When As3BGa4Sb2 (space group R3m) is calculated with SG4, the cell volume (hexagonal axes) is 689.4 Å³, the number of formula units Z is 3 and the volume per atom is 22.98 Å³.
We ran SevenNet-0 (machine-learned potential) on BaO4 (space group C2/c) (remark: doubtful: it relaxed to a cell whose proportions differ from the given one's by over 8%) and found that its conventional cell volume is 308.6 Å³ and its number of formula units Z is 4.
We ran optB88-vdW on SSb3ScTe5 (space group R3m) and found that its unit cell volume (hexagonal axes) is 930.7 Å³ and its number of formula units Z is 3.
We ran DFT (PBEsol) on copper silver oxide (Cu7AgO4) (space group C2/m) and found that its unit cell volume (24 atoms) is 319.2 Å³.
When Hg2Cd3S3Se2 (space group Imm2) is calculated with hybrid DFT (HSE06), the unit cell volume is 542.1 Å³ and the number of formula units Z is 2.
We ran DFT (LDA) on ZnAs2 (zinc diarsenide) (space group P-3m1) and found that its unit cell volume is 54.02 Å³, its number of formula units Z is 1 and its volume per atom is 18.01 Å³.
We ran DFT (PBE) on TiNbO4 (space group P-4m2) and found that its volume of the conventional unit cell (6 atoms) is 63.35 Å³.
We ran DFT (PBEsol) on TiZr2Ga2 (space group P4/mbm) and found that its unit cell volume (10 atoms) is 183.9 Å³.
When Rb2AuRhCl6 (space group Fm-3m) is calculated with HSEsol, the unit-cell volume (Z = 4) is 976.8 Å³.
We ran HSE06+D3 on C20H13Br2As (space group P-1) and found that its cell volume (Z = 2) is 870.1 Å³.
When zinc-blende boron monophosphide (space group F-43m) is calculated with MACE-MPA-0+D3(BJ) (machine-learned potential), the cell volume is 90.13 Å³, the number of formula units Z is 4 and the volume per atom is 11.27 Å³.
We ran DFT (PBEsol) on OsAlO4 (space group P21/c) (remark: doubtful) and found that its cell volume V is 118.4 Å³ and its number of atoms in the cell is 12.
When intermetallic TaNb (space group Fd-3m) is calculated with DFT (r2SCAN), the volume of the unit cell is 288.5 Å³, the number of formula units Z is 8 and the volume per atom is 18.03 Å³.
We ran DFT (r2SCAN) on AlTaO4 (space group Cmc21) and found that its unit-cell volume is 284.7 Å³ and its number of atoms in the cell is 24.
We ran PET-MAD-S 1.6 (machine-learned potential) on rock-salt caesium fluoride (space group Fm-3m) and found that its unit cell volume (8 atoms) is 217.9 Å³ and its volume per atom is 27.24 Å³.
We ran LAK on InI (indium monoiodide) (space group Cmcm) and found that its unit cell volume (8 atoms) is 349.4 Å³.
We ran PET-OMat-S (machine-learned potential) on strontium gallium nitride (Sr3GaN3) (space group P63/m) and found that its unit cell volume (Z = 2) is 274.4 Å³.
When Na3Si17 (space group Fd-3m) is calculated with PBE+D3, the volume of the unit cell is 3133 Å³ and the number of formula units Z is 8.
We ran DFT (PBEsol) on cubic perovskite potassium bismuthate and found that its volume of the conventional unit cell is 74.71 Å³ and its number of formula units Z is 1.
We ran DFT (PBEsol) on Ga7N2P5 (space group R3m) and found that its conventional cell volume (hexagonal axes, 42 atoms) is 734.9 Å³ and its volume per atom is 17.50 Å³.
When brownmillerite In2O5Sr2 is calculated with DFT (r2SCAN), the volume of the conventional unit cell is 561.6 Å³, the number of formula units Z is 4 and the volume per atom is 15.60 Å³.
We ran DFT (r2SCAN) on LiPb3 (space group Pm-3m) and found that its volume of the conventional unit cell is 111.6 Å³ and its number of atoms in the cell is 4.
We ran DFT (PBEsol) on rubidium nickel sulfide (Rb2NiS2) (space group Immm) and found that its volume of the unit cell is 239.9 Å³, its number of atoms in the cell is 10 and its volume per atom is 23.99 Å³.
When Au3SSe3Ta (space group R3m) is calculated with r2SCAN+D3(BJ)-ATM, the unit cell volume (hexagonal axes, Z = 3) is 646.4 Å³ and the volume per atom is 26.93 Å³.
We ran r2SCAN+U on FeO8RbSi3 (space group P-1) and found that its volume of the conventional unit cell is 391.6 Å³ and its number of atoms in the cell is 26.
We ran DFT (r2SCAN) on Al6As5Sb (space group Pmm2) and found that its conventional cell volume (12 atoms) is 286.7 Å³ and its volume per atom is 23.89 Å³.
We ran r2SCAN+rVV10 on K2Si4O9 (potassium tetrasilicate) (space group P63/m) and found that its volume of the unit cell is 357.0 Å³ and its number of formula units Z is 2.
When Be (beryllium) (space group P63/mmc) is calculated with r2SCAN0, the unit cell volume is 15.78 Å³ and the number of atoms in the cell is 2.
When LiAgMgGeTe4 (space group I-4) is calculated with DFT (r2SCAN), the conventional cell volume (16 atoms) is 510.9 Å³.
When NaAuTe (space group Cmcm) is calculated with DFT (r2SCAN), the unit cell volume (Z = 4) is 355.2 Å³.
When Ti3TaO3N (space group Amm2) is calculated with DFT (r2SCAN), the conventional cell volume (Z = 6) is 504.5 Å³.
We ran SevenNet-0 (machine-learned potential) on Al4AsSb3 (space group P-43m) and found that its unit cell volume is 226.8 Å³, its number of formula units Z is 1 and its volume per atom is 28.35 Å³.